| Formula | Space group | System | Theory | Remark | Result |
|---|---|---|---|---|---|
| Cu$_{2}$GaAlO$_{4}$ | P-3m1 | under an applied pressure of 4 GPa | r2SCAN meta-GGA | - | lowest optical phonon at the zone centre (negative if imaginary) 17.96 cm⁻¹; mean lattice thermal conductivity at 300 K 46.23 W/(m K); lattice thermal conductivity across the c axis at 300 K 40.29 W/(m K); lattice thermal conductivity along the c axis at 300 K 58.12 W/(m K); mean lattice thermal conductivity at 300 K with a single isotope of each element 47.06 W/(m K) |
| CdN$_{6}$ | C2 | under an applied pressure of 5 GPa | r2SCAN meta-GGA | - | lowest optical phonon at the zone centre (negative if imaginary) 57.31 cm⁻¹; mean electronic relative permittivity 4.029; long-wavelength refractive index (mean over directions) 2.007 |
| InGa$_{2}$P$_{2}$Sb | Cm | - | PET-OMAD-S (machine-learned potential) | - | lowest optical phonon at the zone centre (negative if imaginary) 58.50 cm⁻¹ |
| HgCd4S2Se3 | R3m | - | GGA-PBEsol | - | lowest optical phonon at the zone centre (negative if imaginary) 21.22 cm⁻¹; mean lattice thermal conductivity at 300 K 2.786 W/(m K); lattice thermal conductivity across the c axis at 300 K 3.117 W/(m K); mean lattice thermal conductivity at 300 K with a single isotope of each element 2.826 W/(m K) |
| TaNbCo$_{4}$Al$_{6}$ | I4/mmm | -1% biaxial strain parallel to (100) | GGA-PBEsol | - | lowest optical phonon at the zone centre (negative if imaginary) 121.1 cm⁻¹ |
| AlRh$_{2}$NiC | P4/mmm | - | GGA-PBEsol | - | lowest optical phonon at the zone centre (negative if imaginary) 73.41 cm⁻¹ |
| Ca$_{2}$CdTe$_{3}$ | P-3m1 | - | PET-MAD-S 1.6 (machine-learned potential) | - | lowest optical phonon at the zone centre (negative if imaginary) 54.73 cm⁻¹ |
| GaBNAs | P-6m2 | - | PET-OMAD-S+D3(BJ) (machine-learned potential) | doubtful: it relaxed to a cell whose proportions differ from the given one's by over 8% | lowest optical phonon at the zone centre (negative if imaginary) -116.9 cm⁻¹ |
| TiAl3-type VPd$_{3}$ | - | +2% biaxial strain in (001), no Poisson relaxation | MEAM (force field) | - | lowest optical phonon at the zone centre (negative if imaginary) 144.3 cm⁻¹ |
| RbLiCdF$_{6}$ | P312 | - | HISS | doubtful: a missing or small moment may come from starting with too little spin, or none | lowest optical phonon at the zone centre (negative if imaginary) -918.4 cm⁻¹ |
| Ga$_{2}$Si$_{2}$O$_{7}$ | C2/m | - | r²SCAN+D3(BJ) | - | lowest optical phonon at the zone centre (negative if imaginary) 98.17 cm⁻¹; mean electronic relative permittivity 3.214; long-wavelength refractive index (mean over directions) 1.793 |